Calculated properties

orthorhombic Ca₂Ir₂Ga (Immm, orthorhombic); r²SCAN+rVV10; bulk modulus 104 GPa
orthorhombic Rh₃Zn₂Ga (Cmmm, orthorhombic); r2SCAN; bulk modulus 203 GPa
CuMnSbO6 (P42nm); r²SCAN+U; bulk modulus 213 GPa
CaPtO3 (Cmcm); vdW-DF-cx; bulk modulus 164 GPa
orthorhombic Ca₂Cu₃O₅ (Cmmm, orthorhombic); r2SCAN; bulk modulus 128 GPa
CaRh2O4 (Fd-3m); r2SCAN; bulk modulus 175 GPa
La3CuHfS7 (P63); PET-OMat-S (machine-learned potential) (remark: doubtful: it relaxed to a cell whose proportions differ from the given one's by over 8%); bulk modulus 52 GPa
tetragonal Ti₅InSb₂ (I4/mcm, tetragonal); r2SCAN; bulk modulus 121 GPa
monoclinic TiMo₅ (C2/m, monoclinic); r²SCAN+D4; bulk modulus 248 GPa
Cu3VSe2S2 (Cmm2); r2SCAN; bulk modulus 44 GPa
Ti3Sn7O20 (Cmmm); r2SCAN; bulk modulus 216 GPa
monoclinic Ba₃YSb₃ (C2/c, monoclinic); r²SCAN+rVV10; bulk modulus 35 GPa